* CuMgTi(PO4)3 in R3c: r2SCAN cell volume (hexagonal axes) 1273 Å³, number of formula units Z 6
* K2TaSbO6 in P4/mmm: r2SCAN cell volume 125.7 Å³, number of formula units Z 1
* BaBe3O4 in P-62c: r2SCAN cell volume (16 atoms) 172.6 Å³
* YZnGa in P63/mmc: r2SCAN cell volume (6 atoms) 120.5 Å³, volume per atom 20.09 Å³
* IrTeI in F-43m: rev-vdW-DF2 cell volume (Z = 16) 1428 Å³
* TaCrSiC3 in P3m1: HISS cell volume 71.89 Å³, number of atoms in the cell 6, volume per atom 11.98 Å³
* HgTe in Pnnm: r2SCAN+rVV10 cell volume (8 atoms) 264.7 Å³
* CuNbMo14 in Cmmm: PBEsol cell volume (Z = 2) 489.2 Å³
* In2AlSb3 in Imm2: PET-OMat-S (machine-learned potential) cell volume (Z = 2) 411.0 Å³
* PbFe2Se4 in I422: r2SCAN+rVV10 cell volume (14 atoms) 348.9 Å³, volume per atom 24.92 Å³
* Zr3TiO8 in C222: LDA+U cell volume (24 atoms) 319.8 Å³
* Mn2ZnC in R3m: PBEsol cell volume (hexagonal axes) 127.3 Å³, number of formula units Z 3
* CuAgCdSiS2Te2 in C2: PET-OMAD-S (machine-learned potential) cell volume 387.2 Å³, number of atoms in the cell 16
* Sr3Rh4Ga4 in I-43m: r2SCAN cell volume 464.0 Å³, number of atoms in the cell 22
* C5H5ClIAs in P21/m: rVV10 cell volume 421.2 Å³, number of atoms in the cell 26
* Li4MgCdO4 in C2/m: PBEsol cell volume 218.5 Å³, number of atoms in the cell 20